When Ba3BiN (P63/mmc) is calculated with r2SCAN+rVV10, the r2SCAN Boltzmann-transport lattice thermal conductivity κ_l along the best-conducting direction at 300 K is 2.79 W/mK.
When SrCr₆S₈ (R3̄, #148) is calculated with DFT (r2SCAN), the bulk modulus K is 57 GPa.
When a-Al-Hf-O-N (cation ratio Al:Hf = 60:40, N/(N+O) = 0.3) is calculated with r2SCAN+rVV10 (remark: a learned potential made the glass), the mass per unit volume is 6.275 g cm⁻³, the Young's modulus (Y) is 175.105 GPa, the avg. CN of cations is 5.017, the mean nearest-neighbour bond distance is 1.976 Å and the energy of formation from the elements is -2.797 eV atom⁻¹.
We ran r2SCAN+U on the ilmenite-type ZnMnO₃ (101̄7) surface (terminated by O over ZnO and Mn, from the bulk band edges) and found that its CBM depth below vacuum is 5.1 eV.
When Zr₂V₃Pt (P6₃/mmc, #194) is calculated with DFT (r2SCAN), the shear elastic modulus is 70.0 GPa, the Young's modulus (Y) is 183 GPa, the transverse contraction ratio is 0.31, the crystal density is 8.81 g cm⁻³, the inverse volume compressibility is 155 GPa and the universal anisotropy is 0.13.
When BaSrMg₂ (P4/mmm, #123) is calculated with DFT (r2SCAN), the R at λ = 450 nm is 53 %, the R at λ = 550 nm is 55 %, the R at λ = 633 nm is 49 % and the R at λ = 650 nm is 49 %.
When xenotime YPO₄ is calculated with DFT (r2SCAN), the Raman shift of the strongest line is 994 cm⁻¹, the strongest Raman peak area as % of total spectral area is 27, the scattering efficiency of the strongest Raman line is 50 ×10⁻⁹ per cm per sr, the sum of the scattering efficiencies of all Raman lines is 190 ×10⁻⁹ per cm per sr and the average ion-clamped dielectric constant is 3.12.
We ran hybrid DFT (HSE06) on the (10-10) surface of FrSnAs (P63mc) (7.3 Å film) and found that its surface ionization potential is 3.0 eV.
We ran DFT (r2SCAN) on Ta₂O₅ (Pnma, #62) and found that its crystal density is 7.51 g cm⁻³, its decomposition energy (negative if stable) is 46 meV per atom and its cohesive energy (E_coh) is 7.35 eV atom⁻¹. In the lab, Ta2O5 (orthorhombic) shows a density of 8.02 g/cm³ (theoretical density). In the lab, Ta2O5 (phase not stated) shows a cohesive energy of 7.16 eV per atom (atomization enthalpy at 298 K, from measured heats, thermochemical cycle).
We ran SCAN on the Fr₂AsOF₅ (100) surface (I4mm, #107) (film 12.7 angstroms in thickness) and found that its CBM depth below vacuum is 2.1 eV.
When K₂MgPt₂O₆ (C2/m, #12) is calculated with hybrid DFT (HSE06), the computed smallest direct gap is 3.95 eV, the computed E_gap with SO coupling is 3.66 eV and the computed lowest direct bandgap including spin-orbit interaction is 3.85 eV.
When CrPt₂ (I4/mmm, #139) is calculated with DFT (r2SCAN), the size of the spin moment per chromium atom with spin-orbit interaction included is 2.81 Bohr magnetons.